Compound  Space group  Method  Result
MgNa2SiSe4  Fmm2  SevenNet-l3i5+D3(BJ) (machine-learned potential)  conventional cell volume (Z = 4) 859.8 Å³
Fe₄PtP  P3̄m1, No. 164  DFT-r2SCAN  cell volume V (Z = 1) 74.16 Å³
ZrTiTc₂  Fm3̄m, No. 225  DFT-r2SCAN  cell volume 258.6 Å³; number of atoms in the cell 16
Zn₂SeTe  Cm, No. 8  DFT-r2SCAN  unit cell volume 408.7 Å³; number of atoms in the cell 16; volume per atom 25.54 Å³
Au2InSn2Si3  P-3m1  DFT-r2SCAN  cell volume V 366.4 Å³; number of formula units Z 2
K₂SeCl₄  I4/mmm, No. 139  vdW-DF2  unit-cell volume 429.3 Å³; number of formula units Z 2
Cs₂Sn₂Br₄ClI  Amm2, No. 38  SevenNet-l3i5 (machine-learned potential)  unit cell volume 822.4 Å³; number of formula units Z 2; volume per atom 41.12 Å³
Ta₂WTiSi₄  Pmm2, No. 25  MACE-MPA-0 (machine-learned potential)  unit cell volume (8 atoms) 121.6 Å³; volume per atom 15.19 Å³
Ca₄PBiO  I4mm, No. 107  optB88-vdW  volume of the conventional unit cell 341.3 Å³; number of formula units Z 2
MnCoGe  P6₃/mmc, No. 194  DFT-PBEsol  cell volume V 70.29 Å³; number of atoms in the cell 6; volume per atom 11.72 Å³
TiCo2Pt  P4/mmm  SevenNet-l3i5 (machine-learned potential)  unit cell volume 52.28 Å³; number of formula units Z 1
BaIr₈Ga₆Bi₂  P4/mmm, No. 123  DFT-r2SCAN  unit-cell volume 299.5 Å³; number of atoms in the cell 17
NaYPd₁₀  P6/mmm, No. 191  DFT-PBEsol  volume of the conventional unit cell 206.6 Å³; number of atoms in the cell 12
AlIn₂P₂As  Cm, No. 8  DFT-PBE  unit cell volume 613.2 Å³; number of formula units Z 4; volume per atom 25.55 Å³
Ta₂WMoP₄  Pmm2, No. 25  DFT-r2SCAN  cell volume V 120.8 Å³; number of atoms in the cell 8; volume per atom 15.10 Å³
ZnTe  -  r2SCAN+D3(BJ)-ATM  unit cell volume 225.3 Å³; number of formula units Z 4